DFT results

Calculations on tetragonal Al₂Pd₅Pu [I4/mmm] with r²SCAN yield a formation energy of -0.85 eV per atom.
With r²SCAN, we obtain for orthorhombic ZnAg₂Ca₆ [Fmmm] a formation energy of -0.18 eV per atom.
Calculations on trigonal TiHf₃P₄ [P3m1] with r²SCAN yield a formation energy of -1.40 eV per atom.
Calculations on monoclinic As₂TlO₄F [C2/m] with GGA-PBEsol yield a formation energy of -1.02 eV per atom.
Calculations on tetragonal AuPd₂Fe [P4/mmm] with GGA-PBEsol yield a formation energy of -0.09 eV per atom.
Calculations on monoclinic Zn₃Cd₃S₄Se₂ [C2] with LDA (remark: doubtful: it includes the strain energy of another functional's geometry) yield a formation energy of -0.71 eV per atom.
Calculations on CeRuSi [P4/nmm] with r²SCAN yield a formation energy of -0.83 eV per atom.
With r2SCAN+SOC, we obtain for tetragonal Ru₈Pt [I4/mmm] a formation energy of 0.07 eV per atom.
Calculations on monoclinic Zn₂Si₂PSb₃ [C2] with HSE06 yield a formation energy of -0.10 eV per atom.
With vdW-DF3-opt2, we obtain for B2 CsCl a formation energy of -2.18 eV per atom. In the lab, CsCl (Pm-3m) shows a formation enthalpy of -442.8 kJ/mol (298 K).
Calculations on cubic ZnMn₃C [Pm3̄m] with r²SCAN yield a formation energy of -0.12 eV per atom.
With r2SCAN+rVV10, we obtain for cubic Ni₆Mg₂B [Fm3̄m] a formation energy of -0.22 eV per atom.
With PBE0, we obtain for lacunar spinel Mo₄GaS₈ [F4̄3m] a formation energy of -0.90 eV per atom.
With HSE06, we obtain for tetragonal V₂LuYO₈ [I4̄] a formation energy of -3.10 eV per atom.
Calculations on monoclinic SnN₂I₂ [C2/m] with r2SCAN+rVV10 yield a formation energy of -0.32 eV per atom.
With r2SCAN+D4, we obtain for monoclinic CuAl₂O₄H [P2₁/m] a formation energy of -2.41 eV per atom.